DFT results

Task: estimate the r²SCAN result for cubic LaUBe26 (F432, #209).
Answer: energy above the convex hull 0.0 meV per atom, E_coh 3.99 eV per atom, total density of states (TDOS) at EF 0.20 per eV per atom, bare Sommerfeld coefficient 12.9 mJ/(mol K²), mass per unit volume 3.70 g/cm³ and energy of formation including the spin-orbit interaction -0.133 eV per atom

Task: estimate the r²SCAN result for Sc2Mg2Ti (I4/mmm).
Answer: energy above the convex hull 14 meV per atom, E_coh 3.25 eV per atom, total density of states (TDOS) at EF 0.47 per eV per atom, bare Sommerfeld coefficient 5.50 mJ/(mol K²) and mass per unit volume 2.77 g/cm³

Q: What does r²SCAN give for tetragonal ZnCr5S8 (I-4m2, #119)?
A: The vibrational contribution to the entropy at 50 K is 18 J/(mol K), the vibrational contribution to the entropy at 100 K is 81 J/(mol K), the vibrational contribution to the entropy at 200 K is 227 J/(mol K), the vibrational contribution to the entropy at 298 K is 342 J/(mol K), the vibrational contribution to the entropy at 600 K is 570 J/(mol K) and the vibrational contribution to the entropy at 1000 K is 745 J/(mol K).

Task: estimate the r²SCAN result for VMn2B4 (Immm).
Answer: energy above the convex hull 0.0 meV per atom, E_coh 5.76 eV per atom, total density of states (TDOS) at EF 0.25 per eV per atom, bare Sommerfeld coefficient 4.20 mJ/(mol K²) and mass per unit volume 5.94 g/cm³

Task: estimate the r²SCAN result for Ir3Ge (I4/mcm).
Answer: lowest optical-branch frequency at the BZ center (negative for an imaginary mode) 67.46 1/cm, mean coefficient of linear thermal expansion at T = 300 K 7.439 10⁻⁶/K, heat-capacity-weighted average of the mode Grüneisen parameters at 300 K 2.440, constant-pressure heat capacity (Cp) at 300 K 98.04 J/(mol K) and entropy at 298.15 K 141.92 J/(mol K)

Task: estimate the r²SCAN result for tetragonal NbNi12Sn3 (P4/mmm, #123).
Answer: energy above the convex hull 0.0 meV per atom, E_coh 4.68 eV per atom, total density of states (TDOS) at EF 0.23 per eV per atom, bare Sommerfeld coefficient 8.6 mJ/(mol K²), mass per unit volume 9.64 g/cm³ and energy of formation including the spin-orbit interaction -0.173 eV per atom

Q: What does r2SCAN+U give for VO(SeO3) (P21/c)?
A: The vibrational contribution to the entropy at 50 K is 7.8 J/(mol K), the vibrational contribution to the entropy at 100 K is 28.8 J/(mol K), the vibrational contribution to the entropy at 200 K is 74.4 J/(mol K), the vibrational contribution to the entropy at 298 K is 113.4 J/(mol K), the vibrational contribution to the entropy at 600 K is 200.4 J/(mol K) and the vibrational contribution to the entropy at 1000 K is 272.4 J/(mol K).

Task: estimate the r²SCAN result for orthorhombic Ca3Au9Sb2 (Immm, #71).
Answer: energy above the convex hull 98 meV per atom, E_coh 3.50 eV per atom, total density of states (TDOS) at EF 0.30 per eV per atom, bare Sommerfeld coefficient 9.9 mJ/(mol K²), mass per unit volume 11.51 g/cm³ and energy of formation including the spin-orbit interaction -0.491 eV per atom

Q: What does r²SCAN give for hexagonal RhSn (P6/mmm, #191)?
A: The energy above the convex hull is 18 meV per atom, the E_coh is 4.82 eV per atom, the total density of states (TDOS) at EF is 0.27 per eV per atom, the bare Sommerfeld coefficient is 1.28 mJ/(mol K²), the mass per unit volume is 9.49 g/cm³ and the energy of formation including the spin-orbit interaction is -0.463 eV per atom.

Q: What does r²SCAN give for monoclinic AgZnGa5 (C2/c, #15)?
A: The energy above the convex hull is 134 meV per atom, the E_coh is 2.53 eV per atom, the total density of states (TDOS) at EF is 0.32 per eV per atom, the bare Sommerfeld coefficient is 5.32 mJ/(mol K²) and the mass per unit volume is 6.87 g/cm³.

Q: What does r2SCAN+rVV10 give for trigonal YCuTe2 (P3m1, #156)?
A: The molar heat capacity at constant volume at 50 K is 44.8 J/(mol K), the molar heat capacity at constant volume at 100 K is 77.6 J/(mol K), the molar heat capacity at constant volume at 200 K is 93.2 J/(mol K), the molar heat capacity at constant volume at 298 K is 96.8 J/(mol K), the molar heat capacity at constant volume at 600 K is 99.2 J/(mol K) and the molar heat capacity at constant volume at 1000 K is 99.6 J/(mol K).

Task: estimate the r2SCAN+rVV10 result for rhombohedral Rb4HgBi2 (R-3m, #166).
Answer: vibrational contribution to the entropy at 50 K 127.4 J/(mol K), vibrational contribution to the entropy at 100 K 231.7 J/(mol K), vibrational contribution to the entropy at 200 K 347.9 J/(mol K), vibrational contribution to the entropy at 298 K 416.5 J/(mol K), vibrational contribution to the entropy at 600 K 538.3 J/(mol K) and vibrational contribution to the entropy at 1000 K 627.2 J/(mol K)